At the r²SCAN level, TaV3Ir2Co4 [Amm2] shows a unit-cell volume (Z = 2) of 250.6 Å³.